First-principles data

PET-OMAD-S (machine-learned potential) gives Si5CGe4 (R3m) a volume of the conventional unit cell (hexagonal axes) of 565.3 Å³ and a number of formula units Z of 3.